DFT results

Nb₂CSe₂ (0001) [P6₃mc]
functional: r2SCAN+rVV10
surface energy σ: 0.21 J/m2

Ce₃Sb₂N₂ [C2/m]
functional: r2SCAN meta-GGA
average volume per atom: 23.2 Å³ per atom